Computed values

r2SCAN+rVV10 predicts that Cs₅P₅Se₁₂ (space group No. 81) has a mean Bader effective charge QB of Cs of 0.81 e, a mean Bader effective charge QB of P of 0.45 e and a mean Bader effective charge QB of Se of -0.52 e. r2SCAN meta-GGA gives intermetallic BaAu₂Sn₂ (space group No. 139) ([110]–[001] shear strain: +4.5%) a softest optical mode frequency at q = 0 (negative if unstable) of 42.26 cm^-1. r2SCAN meta-GGA gives a (001) slab of SrCaSnN (strontium calcium tin nitride) (space group No. 63) (SrCaSnN-terminated, with SrCaSnN beneath) a surface energy per unit area of 0.60 J/m2. r2SCAN+rVV10 gives La₆Ag₂ON (space group No. 14) a resistivity × MFP, worst axis of 34.0 ×10⁻¹⁶ Ω m².